r2SCAN+rVV10 predicts that orthorhombic Ag2 Br4 Li1 Rb1 (I222, #23) has an energy above the hull (EAH) of 27 meV atom⁻¹, an E_coh per atom of 2.97 eV atom⁻¹ and a volumetric mass density of 4.62 g/cm³.
r2SCAN+rVV10 predicts that monoclinic At1 Br1 Cd1 (P21/m, #11) has an energy above the hull (EAH) of 14 meV atom⁻¹, a volumetric mass density of 6.46 g/cm³ and a formation energy E_f calculated with spin–orbit coupling (SOC) of -0.720 eV atom⁻¹.
r2SCAN+U predicts that Ce3(BO3)2Cl3 (P63/m) has an energy above the hull (EAH) of 8 meV atom⁻¹ and a volumetric mass density of 4.98 g/cm³.
r2SCAN meta-GGA gives tetragonal Cs1 K2 O4 Rh1 (I-42m, #121) an energy above the hull (EAH) of 64 meV atom⁻¹, an E_coh per atom of 3.62 eV atom⁻¹ and a volumetric mass density of 3.76 g/cm³.
r2SCAN meta-GGA predicts that rhombohedral Na1 Pm1 S2 (R-3m, #166) (remark: 4f levels left out) has an energy above the hull (EAH) of 0.0 meV atom⁻¹ and a volumetric mass density of 4.00 g/cm³.
r2SCAN+U gives triclinic Hf2 Mo1 O6 (P-1, #2) an energy above the hull (EAH) of 76 meV atom⁻¹, a volumetric mass density of 9.06 g/cm³ and a formation energy E_f calculated with spin–orbit coupling (SOC) of -3.204 eV atom⁻¹.
r2SCAN meta-GGA predicts that monoclinic K1 O12 Th2 V3 (C2/c, #15) has an energy above the hull (EAH) of 0.0 meV atom⁻¹, an E_coh per atom of 6.50 eV atom⁻¹, a volumetric mass density of 5.35 g/cm³ and a formation energy E_f calculated with spin–orbit coupling (SOC) of -3.124 eV atom⁻¹.
r2SCAN meta-GGA predicts that trigonal Cr1 La1 O6 Pt1 (P-31c, #163) has an energy above the hull (EAH) of 104 meV atom⁻¹, an E_coh per atom of 5.35 eV atom⁻¹, a volumetric mass density of 6.86 g/cm³ and a formation energy E_f calculated with spin–orbit coupling (SOC) of -2.011 eV atom⁻¹.
r2SCAN meta-GGA gives monoclinic O6 Pt1 Sr2 Te1 (C2/m, #12) an energy above the hull (EAH) of 21 meV atom⁻¹, an E_coh per atom of 4.82 eV atom⁻¹, a volumetric mass density of 7.10 g/cm³ and a formation energy E_f calculated with spin–orbit coupling (SOC) of -1.957 eV atom⁻¹.
Measurements on Mn2SiO3(OH)2·H2O (Pca21) find a density of 3.202 g/cm³ (nchwaningite, calculated from X-ray cell). r2SCAN+U+rVV10 predicts that nchwaningite (Mn2SiO3(OH)2·H2O) has an energy above the hull (EAH) of 0.0 meV atom⁻¹ and a volumetric mass density of 3.27 g/cm³.
r2SCAN+rVV10 gives Sr4As2O (I4/mmm) an energy above the hull (EAH) of 0.0 meV atom⁻¹, an E_coh per atom of 4.27 eV atom⁻¹ and a volumetric mass density of 4.52 g/cm³.
r2SCAN meta-GGA gives huntite-type TbAl3(BO3)4 (remark: 4f levels left out) an energy above the hull (EAH) of 0.0 meV atom⁻¹ and a volumetric mass density of 4.38 g/cm³.